HSE06+SOC predicts that electrons in monoclinic RbSH (rubidium bisulfide) (P21/m) has a peak τ-scaled power factor σS²/τ at 300 K of 2.6 ×10¹⁰ W/(m K² s), a peak τ-scaled power factor σS²/τ at 600 K of 7.1 ×10¹⁰ W/(m K² s) and a peak τ-scaled power factor σS²/τ at 900 K of 18 ×10¹⁰ W/(m K² s).

r2SCAN gives tetragonal ZrTi2Ni4Sb4 (I-42m) a principal EFG component Vzz at the Zr site of -0.80 ×10²¹ V/m², a quadrupole asymmetry parameter for zirconium of 0.00, a Zr quadrupolar coupling magnitude of 3.41 MHz, a Zr NQR frequency ν_NQR (highest line) of 1.02 MHz, a principal EFG component Vzz at the Ti site of 0.22 ×10²¹ V/m² and a quadrupole asymmetry parameter for titanium of 0.00.

r2SCAN+rVV10 gives amorphous germanium-antimony-tellurium (22 at.% Ge, 43 at.% Sb and 35 at.% Te) (remark: a learned potential made the glass) a specific heat capacity in the harmonic approximation at 500 K of 0.218 kJ/(kg K) and a specific heat capacity in the harmonic approximation at 600 K of 0.219 kJ/(kg K).

r2SCAN gives the (011) surface plane of orthorhombic NbVO5 (Pnma) (O termination above a half layer of O and V, from the bulk band edges) a surface electron affinity of 6.9 eV.

r2SCAN+U predicts that triclinic La3CrTi3O12 (P1) has a mh* (2° from b*) of 5.6 m_0 and an effective mass of holes at 2° to the a-axis of 10 m_0.

r2SCAN with HSE06 band edges gives zirconium at the lanthanum position in Ruddlesden-Popper SrLa2Al2O7 (defect formation energy minimized over growth conditions) (remark: further charges may be stable) a defect formation energy of the +1 charge state for EF at the valence band edge of -2.27 eV.

rVV10 gives SnMoTe4 (Cm) a lowest zone-centre optic mode frequency (negative when imaginary) of 45.89 cm^-1.

r2SCAN predicts that La2Pd9Sn4 (P-3m1) has a reflectance at 450 nm of 38 %, a reflectance at 550 nm of 44 %, a reflectance at 633 nm of 60 % and a reflectance at 650 nm of 62 %.